Simulation summary

r²SCAN run on Co3Rh (space group Pmm2) finished: unscreened plasma energy of free electrons = 5.45 eV, least unscreened plasma energy over polarisations = 5.23 eV, plasmonic quality −ε1/ε2 at 633 nm = 0.27, sunlight absorbed by an opaque piece = 32 %, daylight through a 10 nm film = 13 %, width of hyperbolic range = 0.00 eV
GGA-PBEsol run on CdB14As4P12 (space group P-42m) finished: formation energy = -0.33 eV per atom
r²SCAN run on TiFe6Ga (space group P4/mmm) finished: interband ε2 (0.5 eV) = 69, interband ε2 (0.75 eV) = 57, interband ε2 (1 eV) = 45, interband ε2 (1.25 eV) = 38, interband ε2 (1.5 eV) = 33, interband ε2 (2 eV) = 23
DFT-LDA run on SnBrI3 (space group P2_1) finished: formation energy = -0.75 eV per atom
r²SCAN run on Ta3V3C (space group Fd-3m) finished: elongation of the equilibrium shape = 1, flatness of the equilibrium shape = 1, share of the equilibrium shape on its main form of face = 51 %, mean surface energy of the equilibrium shape = 2.92 J/m², formation energy of a 5 nm particle = -0.020 eV per atom, sphericity of the equilibrium shape = 0.95
r²SCAN run on HfFe3Si2 (space group C2/m) finished: states at Fermi level with spin-orbit coupling = 0.38 per eV per atom, cohesive energy with spin-orbit coupling = 5.27 eV/atom
r2SCAN+U run on K2Cr(CO3)(PO4) (space group P2_1/m) finished: nearest neighbours (C–O) = 1.23 Å, nearest neighbours (P–O) = 1.54 Å, nearest neighbours (Cr–O) = 1.98 Å, nearest neighbours (K–O) = 2.50 Å
r2SCAN+rVV10 shifted to the HSE06 gap run on In2SnI2Br2 (space group C2/m) finished: calculated onset above band gap = 0.07 eV, onset of direct absorption at 10 per μm = 2.75 eV, direct absorption at 589 nm = 3.9 per μm, efficiency of an ideal solar cell 0.5 μm thick by direct absorption = 26.1 %
r2SCAN+SOC run on Ca2RhTaO6 (space group P2_1/c) (remark: The undoped crystal's own electrons and holes change the coefficient by 10 μV/K or more up to 10¹⁸ per cm³ at 900 K, and the second set's often at heavier doping and lower temperature too. Those values hang on the gap, and on giving electrons and holes the same relaxation time. r2SCAN usually makes a gap too narrow. HSE06 gives these bands a gap of 2.93 eV; The holes are so heavy that they may hop rather than move in bands, which the calculation assumes) finished: undoped conductivity over relaxation time (900 K) = 0.0022 ×10¹⁸ per Ω m s
r²SCAN run on Ba2SeO5 (space group I4mm) finished: energy above hull = 28 meV/atom, cohesive energy = 4.67 eV/atom, density = 5.25 g/cm³
r²SCAN run on Sc2Pd2Ga (space group Immm) finished: field gradient Vzz (Sc) = 1.63 ×10²¹ V/m², field gradient's asymmetry (Sc) = 0.66, quadrupole coupling size (Sc) = 8.68 MHz, highest NQR line (Sc) = 1.78 MHz, field gradient Vzz (Pd) = 15.6 ×10²¹ V/m², field gradient's asymmetry (Pd) = 0.16
HSE run on KCuPaTe3 (space group Cmcm) finished: calculated least direct gap = 1.84 eV